Simulation summary

DFT-r2SCAN gives AlZn2AuCa in Imm2 a ρλ along the worst axis of 13.0 ×10⁻¹⁶ Ω m².
DFT-r2SCAN predicts that Au2Ca4Sr in P21/m has a ρλ along the worst axis of 27.9 ×10⁻¹⁶ Ω m².
DFT-r2SCAN gives Sc3Pt4Zn in P4/mmm a ρλ along the worst axis of 49.0 ×10⁻¹⁶ Ω m².
DFT-r2SCAN predicts that RhCaPN in P4/nmm has a ρλ along the worst axis of 41.1 ×10⁻¹⁶ Ω m².
DFT-r2SCAN gives Y2ZrIn in P4/mmm a ρλ along the worst axis of 37.4 ×10⁻¹⁶ Ω m².
DFT-r2SCAN predicts that ordered ZrZnGa0.5Al0.5 in P-6m2 has a ρλ along the worst axis of 28.6 ×10⁻¹⁶ Ω m².
DFT-r2SCAN gives TiYP in P4/nmm a ρλ along the worst axis of 46.6 ×10⁻¹⁶ Ω m² and a current spin polarisation P of 27 %.
DFT-r2SCAN predicts that Fe2Ni in C2/m has a ρλ along the worst axis of 10.4 ×10⁻¹⁶ Ω m² and a current spin polarisation P of 80 %.
DFT-r2SCAN gives ordered CuSn0.5Si0.5As2 in I-4 a ρλ along the worst axis of 19.4 ×10⁻¹⁶ Ω m².
DFT-r2SCAN predicts that AlAg6Y2 in P-3m1 has a ρλ along the worst axis of 19.8 ×10⁻¹⁶ Ω m².
DFT-r2SCAN gives PtK6F12 in R-3 a ρλ along the worst axis of 210 ×10⁻¹⁶ Ω m² and a current spin polarisation P of -100 %.
DFT-r2SCAN gives Zr2Co2Pd in P4/mbm a ρλ along the worst axis of 21.0 ×10⁻¹⁶ Ω m².
DFT-r2SCAN predicts that Sc12Ni5Bi in Immm has a ρλ along the worst axis of 43.2 ×10⁻¹⁶ Ω m² and a current spin polarisation P of -3 %.
DFT-r2SCAN predicts that AlZr4C2Se in P-6m2 has a ρλ along the worst axis of 66.4 ×10⁻¹⁶ Ω m².
DFT-r2SCAN gives Al3Mo2V4C3 in C2/c a ρλ along the worst axis of 28.0 ×10⁻¹⁶ Ω m².
DFT-r2SCAN gives WMo6Cr in P4/mmm a ρλ along the worst axis of 11.3 ×10⁻¹⁶ Ω m² and a current spin polarisation P of -23 %.
DFT-r2SCAN gives In5Mg2Sc in I4/mmm a ρλ along the worst axis of 12.2 ×10⁻¹⁶ Ω m².
DFT-r2SCAN gives PtLaP in P63/mmc a ρλ along the worst axis of 70.6 ×10⁻¹⁶ Ω m².
DFT-r2SCAN predicts that Sn4GaPd3La2 in P-4m2 has a ρλ along the worst axis of 44.7 ×10⁻¹⁶ Ω m².
DFT-r2SCAN predicts that AlNb2B6 in P6/mmm has a ρλ along the worst axis of 14.7 ×10⁻¹⁶ Ω m².
DFT-r2SCAN gives GaWCo2 in P4/mmm a ρλ along the worst axis of 17.7 ×10⁻¹⁶ Ω m².
DFT-r2SCAN gives CoRh2Te4 in C2/m a ρλ along the worst axis of 81.5 ×10⁻¹⁶ Ω m².
DFT-r2SCAN predicts that SnSc2P in Cmcm has a ρλ along the worst axis of 42.4 ×10⁻¹⁶ Ω m².
DFT-r2SCAN predicts that Cu2Ir7Y2La in R-3m has a ρλ along the worst axis of 39.9 ×10⁻¹⁶ Ω m².